Simulation summary

When a titanium dopant on a tin site in ZnSn2O5 (Cmcm) is calculated with r2SCAN, against HSE06's band edges, the defect donor level below the conduction band edge is 2.72 eV and the deepest defect energy level (above the VBM or below the CBM, whichever is closer) is 0.02 eV. When RbLiGa2Br8 (R-3) is calculated with r2SCAN+rVV10, the NN Ga–Br separation is 2.33 Å, the NN Li–Br separation is 2.75 Å and the NN Rb–Br separation is 3.78 Å. When Mn5Ru6Ga (Cmmm) is calculated with DFT (r2SCAN), the formation energy is -0.2 eV per atom. We ran DFT (r2SCAN) on ScMgRuPd (P4mm) and found that its (ρλ)_max (worst transport axis) is 16.6 ×10⁻¹⁶ Ω m². We ran r2SCAN+rVV10 on Ba2AlBiAs (P21/m) and found that its L* value is 62, its a* value is 0.00, its b* is -7 and its CIELAB chroma C* is 7. When Tl3Bi2InTe6 (C2/m) is calculated with r2SCAN+rVV10, the NN In–Te separation is 3.01 Å, the NN Bi–Te separation is 3.14 Å and the NN Tl–Te separation is 3.36 Å. We ran DFT (PBEsol) on RhGaS (Pmn21) and found that its formation energy is -0.6 eV per atom. When hydrogen in an interstitial position in ZnTi(BO3)2 (P21/c) is calculated with r2SCAN with HSE06 band edges (remark: further charges may be stable), the 0–0 transition energy for hole capture starting from charge state 0 is 3.27 eV, the Franck–Condon relaxation energy on hole trapping by the 0 charge state is 0.85 eV, the ⟨ħω⟩ (h⁺ capture, initial q = 0) is 100 meV, the lower bound on the Huang–Rhys factor S for hole capture in charge state 0 is 8.5, the classical barrier for nonradiative hole capture in charge state 0 is 1.72 eV and the PL peak position for radiative hole capture by the 0 charge state is 2.42 eV. We ran PET-OMat-S+D3(BJ) (machine-learned potential) on Cu2CaGeTe4 (I-42m) ((100) biaxial strain, ε = -1.6%) (remark: without LO-TO splitting) and found that its maximum zone-center phonon frequency (no LO-TO splitting) is 236 cm⁻¹. When C10H12N4O5S2Zn (C2/c) is calculated with r2SCAN+rVV10, the average electron effective mass is 3.10 m₀. We ran r2SCAN+rVV10 on orthorhombic Pt3Ge2(100) grown on face-centered cubic gold(111) and found that its work of separation per unit area is 2.55 J m-2, its shortest interfacial contact distance is 2.67 Å and its work function of the film minus that of the substrate is -0.173 eV. When HfTi2Pd (P4mm) is calculated with DFT (r2SCAN), the (ρλ)_max (worst transport axis) is 21.4 ×10⁻¹⁶ Ω m². We ran DFT (r2SCAN) on La2NiGa7 (P-4m2) and found that its volume-normalised absorption cross-section of a small spherical particle in water over 400–700 nm is 13 μm²/μm³ and its volume-normalised absorption cross-section of a small spherical particle in water over 700–1350 nm is 3.8 μm²/μm³. When Rb2NaKH4 (Cmmm) is calculated with DFT (PBEsol), the softest optical mode frequency at q = 0 (negative if unstable) is -80.01 cm⁻¹, the average ε∞ is 3.037 and the direction-averaged n(0) is 1.743. When a neutral Ta vacancy in HfTaAl4 (F-43m) (24-atom cell) is calculated with DFT (r2SCAN), the density of states within about 0.4 eV of the Fermi energy is 0.490 states/eV per atom. We ran DFT (r2SCAN) on Ca3InP3 (Pnma) (at T = 600 K) and found that its third- to second-order force ratio F3/F2 in percent at classical thermal displacements is 27, its four-phonon scattering as a percentage of all scattering of heat-carrying phonons is 12 and its percentage of lattice thermal conductivity from wave-like tunnelling is 26.